formula	symmetry	case	method	remark	result
Ni2BaGe2	Pnma	dilute solid solution of silicon	r2SCAN	it replaces Ge	heat of solution at saturation 0.25 eV; change of volume -1.1 Å³ per solute atom
Rb3MnS3	P21/c	-	r2SCAN+rVV10	-	volume 29.9 Å³ per atom
Ti4V2O9	Cc	-	r2SCAN+U	without LO-TO splitting	highest zone-center phonon frequency 661 cm⁻¹
TiZrCuO5	P212121	at T = 600 K	r2SCAN	-	frequency below which heat is carried (50%) 65 cm-1; frequency below which heat is carried (90%) 387 cm-1
Ga2Pd	Cmce	-	r2SCAN	-	resistivity times mean free path along worst axis 18.0 ×10⁻¹⁶ Ω m²
CdSiAsP	Cc	carriers: holes	full matrix elements in PBEsol, on HSE06's bands	-	hole mobility from full matrix elements 460 cm²/(V s)
VBi3Na4Se8	R-3m	-	r2SCAN + SOC	-	spin magnetisation 0.06 T
AuGe2Te2	C2/c	-	r2SCAN+rVV10	-	bulk modulus 51 GPa
TlTa2S4	Pmc21	-	r2SCAN	-	net magnetic moment 0.00 μB per atom
Rh8Pd	I4/mmm	-	r2SCAN	-	field gradient Vzz (Pd) -0.28 ×10²¹ V/m²; field gradient's asymmetry (Pd) 0.00; quadrupole coupling size (Pd) 4.48 MHz; highest NQR line (Pd) 1.34 MHz
TiLi4S4	I-42m	-	HSE06+BSE	-	binding energy of the lowest direct exciton 1.529 eV; energy of the lowest bright exciton 2.684 eV
Ta4AuIn3	P4/mmm	-	SevenNet-l3i5 (machine-learned potential)	-	volume 18.8 Å³ per atom
Pu2Br3F	C2/m	-	r2SCAN+U	-	mean Bader basin volume (Pu) 23.8 Å³; mean Bader basin volume (Br) 36.2 Å³; mean Bader basin volume (F) 12.9 Å³
SnAu4Ag5	C2/m	-	r2SCAN	-	electrons per atom (filled shells, Ag 4d) 9.9; band centre from the Fermi level (filled shells, Ag 4d) -4.75 eV; electrons per atom (filled shells, Au 5d) 9.8; band centre from the Fermi level (filled shells, Au 5d) -4.39 eV; electrons per atom (filled shells, Sn 5s) 1.6; band centre from the Fermi level (filled shells, Sn 5s) -7.31 eV
RuGaO4	P21/c	-	r2SCAN	-	electrons per atom (filled shells, O 2p) 4.8; band centre from the valence band top (filled shells, O 2p) -3.45 eV
NaO3	P21	under an applied pressure of 5 GPa	AM05	doubtful: the cell's symmetry or starting geometry may have kept it from a lower structure	density of states within about 0.2 eV of the Fermi level 1.001 states/eV per atom